DFT results

Compound	Space group	System	Functional	Remark	Photon energy at α = 1 × 10⁴ cm⁻¹ [eV]
LiCuF₂	R3̄m, rhombohedral	-	r²SCAN+rVV10 with independent particles and HSE06's gap, where absorption reaches 1 per μm	by direct transitions alone, 1.10 eV above the indirect gap	4.72
SbPSe₃	P3, trigonal	gap: HSE06, wavelength: 589, thickness: 50	r²SCAN with independent particles and HSE06's gap, where absorption reaches 1 per μm	by direct transitions alone, 0.11 eV above the indirect gap	1.48
BaAl₂Se₄	I422, tetragonal	gap: HSE06, wavelength: 589, thickness: 500	r²SCAN+rVV10 with independent particles and HSE06's gap, where absorption reaches 1 per μm	by direct transitions alone, 0.12 eV above the indirect gap	4.26
Pb₂Hg₄CdF₁₀	I4/mmm, tetragonal	gap: HSE06, wavelength: 589, thickness: 500	r²SCAN with independent particles and HSE06's gap, where absorption reaches 1 per μm	by direct transitions alone, 0.95 eV above the indirect gap	3.88